Calculated properties

Calculations on La6SnP2Se3 (C2/m) with r²SCAN+rVV10 yield an energy above hull (E_hull) of 32 meV atom⁻¹, an atomisation energy per atom of 5.60 eV per atom, a density of states at the Fermi level of 0.35 per eV per atom, a γ_band of 10.0 mJ/(mol K²), a density of 5.92 g/cm³ and a spin-orbit-corrected formation energy per atom of -1.930 eV per atom.
Calculations on Ti3MoGa2 (Cmmm, orthorhombic) with ab initio molecular dynamics (r²SCAN, at a learned potential's melting point) yield a latent heat of melting from ab initio MD of 200.4 kJ/mol, a solid-to-liquid volumetric change at the melting point of 7.2 %, a mean atomic volume of the crystal at the computed melting point from first-principles molecular dynamics of 16.41 Å^3/atom, a ρ_liq at the calculated T_m (AIMD) of 5.96 g/cm³, an AIMD mean atomic diffusivity in the liquid at the calculated T_m of 1.0 10⁻⁵ cm²/s and an electronic DOS at E_F of the melt from ab initio molecular dynamics at the calculated melting temperature of 0.98 per eV and atom.
Calculations on Ti2Ag3 (P4/nmm, tetragonal) with r2SCAN yield an energy above hull (E_hull) of 64 meV atom⁻¹, an atomisation energy per atom of 3.58 eV per atom, a density of states at the Fermi level of 0.41 per eV per atom, a γ_band of 4.85 mJ/(mol K²) and a density of 8.24 g/cm³.
With r2SCAN, we obtain for Hf2NbMo3 (R-3m, rhombohedral) an energy above hull (E_hull) of 0.0 meV atom⁻¹, an atomisation energy per atom of 6.15 eV per atom, a density of states at the Fermi level of 0.52 per eV per atom, a γ_band of 7.38 mJ/(mol K²), a density of 11.12 g/cm³ and a spin-orbit-corrected formation energy per atom of -0.144 eV per atom.
Calculations on ordered PdNiGe0.5Si0.5 (P4mm, tetragonal) with PBEsol+DMFT yield an electronic specific heat coefficient of 1.137 mJ/(mol K²).
With r2SCAN, we obtain for Y7Zn3 (Amm2, orthorhombic) an energy above hull (E_hull) of 117 meV atom⁻¹, an atomisation energy per atom of 3.45 eV per atom, a density of states at the Fermi level of 1.03 per eV per atom, a γ_band of 24.2 mJ/(mol K²) and a density of 5.09 g/cm³.
With r2SCAN, we obtain for ordered Ba0.375Sr0.125Ca0.5 (Pmn21, orthorhombic) an energy above hull (E_hull) of 0.0 meV atom⁻¹, an atomisation energy per atom of 2.04 eV per atom, a density of states at the Fermi level of 0.40 per eV per atom, a γ_band of 0.94 mJ/(mol K²) and a density of 2.60 g/cm³.
Calculations on Ca3Pd4Zn4 (Immm, orthorhombic) with r2SCAN yield an energy above hull (E_hull) of 74 meV atom⁻¹, an atomisation energy per atom of 3.16 eV per atom, a density of states at the Fermi level of 0.38 per eV per atom, a γ_band of 9.8 mJ/(mol K²) and a density of 6.08 g/cm³.
With r2SCAN, we obtain for Rh6ZnAl5 (Cmmm) an energy above hull (E_hull) of 0.0 meV atom⁻¹, an atomisation energy per atom of 5.43 eV per atom, a density of states at the Fermi level of 0.14 per eV per atom, a γ_band of 4.0 mJ/(mol K²) and a density of 8.58 g/cm³.
With r2SCAN, we obtain for Y3Ir2PtSn3 (P-62m) an energy above hull (E_hull) of 37 meV atom⁻¹, an atomisation energy per atom of 5.66 eV per atom, a density of states at the Fermi level of 0.44 per eV per atom, a γ_band of 9.36 mJ/(mol K²), a density of 10.44 g/cm³ and a spin-orbit-corrected formation energy per atom of -0.968 eV per atom.
With r2SCAN, we obtain for Sc2Mg2Au3Zn (P-4m2, tetragonal) an energy above hull (E_hull) of 2 meV atom⁻¹, an atomisation energy per atom of 3.57 eV per atom, a density of states at the Fermi level of 0.49 per eV per atom, a γ_band of 9.28 mJ/(mol K²), a density of 9.09 g/cm³ and a spin-orbit-corrected formation energy per atom of -0.693 eV per atom.
Calculations on LiCrH4 (I41/amd, tetragonal) with r2SCAN yield an energy above hull (E_hull) of 34 meV atom⁻¹, an atomisation energy per atom of 2.55 eV per atom, a density of states at the Fermi level of 0.13 per eV per atom, a γ_band of 1.92 mJ/(mol K²) and a density of 2.55 g/cm³.
Calculations on Sc2MgZr (R3m, rhombohedral) with r2SCAN yield an energy above hull (E_hull) of 68 meV atom⁻¹, an atomisation energy per atom of 3.83 eV per atom, a density of states at the Fermi level of 0.83 per eV per atom, a γ_band of 7.80 mJ/(mol K²) and a density of 3.54 g/cm³.
With r2SCAN, we obtain for Mg4Au2In (R-3m) an energy above hull (E_hull) of 34 meV atom⁻¹, an atomisation energy per atom of 2.71 eV per atom, a density of states at the Fermi level of 0.34 per eV per atom, a γ_band of 5.53 mJ/(mol K²), a density of 7.11 g/cm³ and a spin-orbit-corrected formation energy per atom of -0.430 eV per atom.
Calculations on CeH2CP2O6 (C2/m, monoclinic) with r²SCAN+U yield an entropy of lattice vibrations at 50 K of 12 J/(mol K), an entropy of lattice vibrations at 100 K of 44 J/(mol K), an entropy of lattice vibrations at 200 K of 114 J/(mol K), an entropy of lattice vibrations at 298 K of 174 J/(mol K), an entropy of lattice vibrations at 600 K of 318 J/(mol K) and an entropy of lattice vibrations at 1000 K of 448 J/(mol K).
With PBEsol+DMFT, we obtain for CaZnTi4O8 (Amm2, orthorhombic) an electronic specific heat coefficient of 24.33 mJ/(mol K²).
Calculations on Ti2NbMo (C2/m, monoclinic) with r2SCAN yield an energy above hull (E_hull) of 47 meV atom⁻¹, an atomisation energy per atom of 5.38 eV per atom, a density of states at the Fermi level of 1.26 per eV per atom, a γ_band of 11.84 mJ/(mol K²) and a density of 6.98 g/cm³.
With r2SCAN, we obtain for Na3Mg(CO3)2Cl (Fd-3) a constant-volume heat capacity at 50 K of 42 J/(mol K), a constant-volume heat capacity at 100 K of 118 J/(mol K), a constant-volume heat capacity at 200 K of 191 J/(mol K), a constant-volume heat capacity at 298 K of 226 J/(mol K), a constant-volume heat capacity at 600 K of 280 J/(mol K) and a constant-volume heat capacity at 1000 K of 304 J/(mol K).
With PBEsol+DMFT, we obtain for HfNbBN (R3m, rhombohedral) (lattice parameters set to HfNbCN values) an electronic specific heat coefficient of 3.564 mJ/(mol K²).
Calculations on Zr2Zn2Al (Cmmm) with r2SCAN yield an energy above hull (E_hull) of 20 meV atom⁻¹, an atomisation energy per atom of 4.01 eV per atom, a density of states at the Fermi level of 0.43 per eV per atom, a γ_band of 5.00 mJ/(mol K²) and a density of 6.34 g/cm³.
With r2SCAN, we obtain for Zr3NbFe8 (R3m, rhombohedral) an energy above hull (E_hull) of 15 meV atom⁻¹, an atomisation energy per atom of 5.21 eV per atom, a density of states at the Fermi level of 0.68 per eV per atom, a γ_band of 19.1 mJ/(mol K²) and a density of 7.71 g/cm³.
With r2SCAN, we obtain for Fe4Pd15Zn (P4/mmm) an energy above hull (E_hull) of 14 meV atom⁻¹, an atomisation energy per atom of 4.27 eV per atom, a density of states at the Fermi level of 0.61 per eV per atom, a γ_band of 28.8 mJ/(mol K²) and a density of 10.87 g/cm³.
With r2SCAN, we obtain for Ba8IrAgAu2 (P2/m, monoclinic) an energy above hull (E_hull) of 8 meV atom⁻¹, an atomisation energy per atom of 3.16 eV per atom, a density of states at the Fermi level of 0.61 per eV per atom, a γ_band of 17.3 mJ/(mol K²), a density of 5.21 g/cm³ and a spin-orbit-corrected formation energy per atom of -0.383 eV per atom.
Calculations on Pd3ScO6 (Cmmm, orthorhombic) with r2SCAN yield an energy above hull (E_hull) of 41 meV atom⁻¹, an atomisation energy per atom of 4.67 eV per atom, a density of states at the Fermi level of 0.26 per eV per atom, a γ_band of 6.1 mJ/(mol K²) and a density of 6.71 g/cm³.